HfTi2AgN (hafnium titanium silver nitride) [P4/mmm, No. 123]
functional: DFT (r2SCAN)
resistivity times mean free path along worst axis: 39.7 ×10⁻¹⁶ Ω m²

intermetallic Mg5In2 [Ibam, No. 72]
functional: DFT (r2SCAN)
superconducting gap: 0.021 meV
London penetration depth: 44 nm
coherence length: 6100 nm
Sommerfeld coefficient with phonon enhancement: 7.7 mJ/(K² mol of formula units)
states of both spins at Fermi level: 0.34 per eV per atom
plasma energy: 5.3 eV

V2AlC(0001)/trigonal SiO2(01-11) contact
functional: r²SCAN+rVV10 with HSE06 band edges
remark: this method failed a lab check: a barrier's change between two metals on one substrate
electron barrier: 2.40 eV
hole barrier: 5.46 eV

Cd6S2Se3Te [Pm, No. 6]
functional: PET-MAD-S 1.6 (machine-learned potential)
lowest optical phonon at the zone centre (negative if imaginary): 28.98 cm⁻¹